Computed values

DFT-r2SCAN predicts that Ni₄AuAgIn₆ in P2/m, No. 10 has a volume of the conventional unit cell of 226.6 Å³ and a number of atoms in the cell of 12.
PBEsol+D3(BJ) predicts that Ga₂PAs in P3m1, No. 156 has a volume of the conventional unit cell of 84.53 Å³ and a number of formula units Z of 1.